Simulation summary

Calculations on non-crystalline Se95Sn5 with r2SCAN+rVV10 (remark: a learned potential made the glass; this method failed its lab check; its conductivities tend to be low) yield an Allen–Feldman thermal conductivity κAF at 300 K of 0.129 W/m·K and a thermal diffusivity coefficient at 300 K of 0.102 mm²/s.

Calculations on non-crystalline Hf0.52Al0.48OxNy (N/(N+O) = 0.5) with r2SCAN+rVV10 (remark: a learned potential made the glass; this method failed its lab check; its conductivities tend to be low) yield an Allen–Feldman thermal conductivity κAF at 300 K of 0.785 W/m·K and a thermal diffusivity coefficient at 300 K of 0.325 mm²/s.